Calculated properties

* La3TcO7 (Cmcm): r²SCAN electron effective mass along b 1.8 m₀, effective mass of electrons along the crystallographic a axis 22 m₀
* AgPaVS4 (Imma): r²SCAN silver 4d occupation number per atom 9.8, VBM-referenced center of mass of the occupied Ag 4d partial DOS -3.98 eV, protactinium 6d occupation number per atom 2.7, protactinium 5f occupation number per atom 1.7, VBM-referenced center of mass of the occupied Pa 5f partial DOS -2.09 eV, vanadium 3d occupation number per atom 3.7